Al₈P₇As (F4̄3m) / GFN1-xTB (tight binding) / unit-cell volume: 1373 Å³ / number of formula units Z: 4
PbCdTe₂ (R3m) / PET-OMat-S (machine-learned potential) / unit cell volume (hexagonal axes): 1003 Å³ / number of atoms in the cell: 24